Computed values

Crystal & Symmetry & Theory & Average electron effective mass [m0] \\
\hline
trigonal ordered CdSe₀.₈S₀.₂ & P3m1 & r²SCAN+rVV10 & 0.12 \\